Calculations on HfTiTe4 (Imma) with WC yield a computed band gap of 0.00 eV.

With DFT-HSE06, we obtain for tetragonal InSc₃N₄ (I4/mmm) (at 1.5 GPa) a computed band gap of 1.61 eV.

Calculations on orthorhombic ReTa₃S₆Se₂ (Imm2) with vdW-DF-cx yield a computed band gap of 0.00 eV.

Calculations on orthorhombic Cd₃STe₂ (Imm2) with PBEsol+D3(BJ) yield a computed band gap of 0.68 eV.

Calculations on tetragonal Pd₂CaP₂ (I4/mmm) with DFT-HSE06 yield a computed band gap of 0.00 eV. In the lab, it shows a band gap of 0 eV (ThCr2Si2 type, a metal, no gap).

With rMS-RPBEl, we obtain for tetragonal ZnCdMg₂O₄ (P-4m2) (+1% biaxial strain in the (001) plane) a computed band gap of 1.56 eV.

With GW (G0W0@r2SCAN), we obtain for breyite (CaSiO₃) a computed band gap of 7.98 eV.

With HSE12, we obtain for Mg2La2CuAgP4 (Cm) a computed band gap of 1.36 eV.

Calculations on orthorhombic Ba₂Ge₃Si (Pnma) with DFT-HSE06 yield a computed band gap of 1.06 eV.

With DFT-r2SCAN, we obtain for tetragonal Rh₃Ni₁₂Co (P4/mmm) a computed band gap of 0.00 eV.

With N12-SX, we obtain for the (10-10) surface plane of trigonal AlIn₅As₆ (P31m) (12.7 Å film) a computed band gap of 1.58 eV.

Calculations on tetragonal Ga₃Pt₄CrSr₂ (P-4m2) with DFT-r2SCAN yield a computed band gap of 0.00 eV.

With PBEsol+SOC, we obtain for trigonal Zn₂Pt₂LaBa (P-3m1) a computed band gap of 0.00 eV.

With DFT-HSE06, we obtain for SbNOF6 (P1) a computed band gap of 5.29 eV.

Calculations on In2Al3As2Sb3 (R3m) with LC-ωPBE yield a computed band gap of 4.70 eV.

Calculations on monoclinic La₂TeO₅ (P2₁/c) with DFT-HSE06 yield a computed band gap of 4.00 eV.

With DFT-HSE06, we obtain for tetragonal In₃Ru (P4₂/mnm) (-2.4% uniaxial strain along [100], other dimensions held) (remark: doubtful: the k-points may have missed a band edge, or a crossing of bands) a computed band gap of 0.52 eV.

Calculations on trigonal Al₁₃Be₅C₄N₁₁ (P3m1) with DD-r2SCANH yield a computed band gap of 1.64 eV.

With DFT-HSE06, we obtain for Mg3Ge2O5(OH)4 (P31m) a computed band gap of 4.82 eV.

Calculations on orthorhombic AlCuS₂ (Pna2₁) with DFT-HSE06 yield a computed band gap of 3.30 eV. Experiment gives AlCuS2 (chalcopyrite, I-42d) a band gap of 3.5 eV (direct).

Calculations on monoclinic WO₃ (P2₁/c) with DFT-HSE06 yield a computed band gap of 3.21 eV. Measurements on WO3 (monoclinic I (γ), P21/c) find a band gap of 2.71 eV (quasi-cubic-like crystals, nearly equal {002}, {200}, {020} facets).

Calculations on orthorhombic InSbS₃ (Cmc2₁) with PBEsol0 yield a computed band gap of 1.89 eV.

With DFT-HSE06, we obtain for orthorhombic Ag₂SiO₃ (Cmc2₁) a computed band gap of 1.73 eV.

Calculations on Nb2NiTe5 (Cmcm) with DFT-HSE06 yield a computed band gap of 0.00 eV.